orthorhombic Ca-Ir-Au compound CaIrAu (space group Imma, no. 74)
functional: vdW-DF3-opt2
cell volume (12 atoms): 230.4 Å³

orthorhombic Ni-Ir-Zn compound Ni2Ir3Zn3 (space group Amm2, no. 38)
functional: r2SCAN
cell volume: 210.4 Å³
number of atoms in the cell: 16

rhombohedral titanium niobium carbide TiNbC (space group R3m, no. 160)
functional: PBEsol
cell volume (hexagonal axes, Z = 3): 120.0 Å³

tetragonal Zr-Pt-Au compound ZrPtAu (space group I4mm, no. 107)
functional: r2SCAN
cell volume (6 atoms): 108.3 Å³

monoclinic FeAsSe (space group P2/m, no. 10)
functional: r2SCAN
cell volume (6 atoms): 97.14 Å³

triclinic C4H20Cl6Ir2O6 (space group P-1, no. 2)
functional: r²SCAN+D3(BJ)
cell volume (Z = 1): 415.8 Å³

rhombohedral RbBrF6 (rubidium hexafluorobromate(V)) (space group R-3m, no. 166)
functional: PBEsol
cell volume (hexagonal axes): 399.3 Å³
number of atoms in the cell: 24

tetragonal rubidium potassium telluride Rb3KTe2 (space group P-4m2, no. 115)
functional: PBEsol
cell volume: 291.4 Å³
number of formula units Z: 1

tetragonal Ni-Al compound NiAl5 (space group I4/mcm, no. 140)
functional: TM
cell volume (Z = 4): 365.4 Å³
volume per atom: 15.22 Å³

tetragonal CsKRb2Mg4P4 (space group I4mm, no. 107)
functional: LDA
cell volume: 615.8 Å³
number of formula units Z: 2

YFe10Ge2 (space group Immm)
functional: r2SCAN
cell volume (26 atoms): 349.2 Å³
volume per atom: 13.43 Å³

RuPt3Al4 (space group P4/mmm)
functional: HSE06
cell volume (8 atoms): 111.6 Å³

tetragonal Ta-Pd compound TaPd (space group P4/nmm, no. 129)
functional: optPBE-vdW
cell volume: 67.31 Å³
number of atoms in the cell: 4

calcium metaborate-I
functional: r²SCAN+rVV10
cell volume: 302.7 Å³
number of formula units Z: 4
volume per atom: 10.81 Å³

zinc-blende aluminum antimonide
functional: PBE+D3
cell volume (Z = 4): 236.7 Å³

tetragonal Rh-Sn compound RhSn2 (space group I4/mcm, no. 140)
functional: PET-MAD (a learned potential that was trained on r²SCAN), at its own relaxed structure and not DFT's
cell volume (12 atoms): 236.6 Å³